DFT results

C32H20Co2N2O8 (C2/m) was studied in r2SCAN+rVV10, where its elastic stiffness C11 equals 29.5 GPa, its elastic stiffness C12 equals 19.2 GPa, its elastic stiffness C13 equals 12.6 GPa, its elastic stiffness C22 equals 20.1 GPa, its elastic stiffness C23 equals 5.5 GPa and its elastic stiffness C33 equals 78.7 GPa.

Within r²SCAN, Ca2MgAl2Si3O12 (P1) is found to have an elastic stiffness C44 of 73.3 GPa, an elastic stiffness C55 of 83.2 GPa, an elastic stiffness C66 of 76.4 GPa, an elastic stiffness C14 of 5.5 GPa, an elastic stiffness C15 of -19.7 GPa and an elastic stiffness C16 of -24.4 GPa.

La2Sc2CSb2 (I4/mmm) was studied in r²SCAN, where its elastic stiffness C11 equals 151 GPa, its elastic stiffness C12 equals 49.3 GPa, its elastic stiffness C13 equals 36.0 GPa, its elastic stiffness C33 equals 129 GPa, its elastic stiffness C44 equals 27.7 GPa and its elastic stiffness C66 equals 85.5 GPa.

Mo5B2P (I4/mcm) was studied in r²SCAN, where its elastic stiffness C11 equals 489 GPa, its elastic stiffness C12 equals 181 GPa, its elastic stiffness C13 equals 226 GPa, its elastic stiffness C33 equals 381 GPa, its elastic stiffness C44 equals 143 GPa and its elastic stiffness C66 equals 141 GPa.

MgCu6Zn6 (Immm) was studied in r²SCAN, where its elastic stiffness C11 equals 182 GPa, its elastic stiffness C12 equals 69.3 GPa, its elastic stiffness C13 equals 80.6 GPa, its elastic stiffness C22 equals 223 GPa, its elastic stiffness C23 equals 61.8 GPa and its elastic stiffness C33 equals 202 GPa.

Within r2SCAN+U, MgNiF6 (R-3) is found to have an elastic stiffness C11 of 84.1 GPa, an elastic stiffness C12 of -1.0 GPa, an elastic stiffness C13 of 39.8 GPa, an elastic stiffness C33 of 121 GPa, an elastic stiffness C44 of 60.8 GPa and an elastic stiffness C14 of -24.4 GPa.

C10H10BrNS (P-1) was studied in r2SCAN+rVV10, where its elastic stiffness C45 equals 1.0 GPa, its elastic stiffness C46 equals 0.6 GPa and its elastic stiffness C56 equals -0.3 GPa.

PdV2Se4S2 (C2/m) was studied in r2SCAN+rVV10, where its elastic stiffness C44 equals 17.7 GPa, its elastic stiffness C55 equals 17.2 GPa, its elastic stiffness C66 equals 12.1 GPa, its elastic stiffness C15 equals 1.3 GPa, its elastic stiffness C25 equals 5.0 GPa and its elastic stiffness C35 equals 22.1 GPa.

ZnMnCr2F8 (C2/m) was studied in r2SCAN+U, where its elastic stiffness C46 equals 6.1 GPa.

Within r²SCAN, walstromite (BaCa2Si3O9) is found to have an elastic stiffness C45 of -2.0 GPa, an elastic stiffness C46 of 5.4 GPa and an elastic stiffness C56 of 4.3 GPa.

Within r²SCAN, SrPt2GaSi (P4/nmm) is found to have an elastic stiffness C11 of 159 GPa, an elastic stiffness C12 of 82.0 GPa, an elastic stiffness C13 of 109 GPa, an elastic stiffness C33 of 156 GPa, an elastic stiffness C44 of 48.3 GPa and an elastic stiffness C66 of 14.2 GPa.

Within r²SCAN, ordered Ba0.5Ca0.5Rh2 (F-43m) is found to have an elastic stiffness C11 of 156 GPa, an elastic stiffness C12 of 96.9 GPa and an elastic stiffness C44 of 35.4 GPa.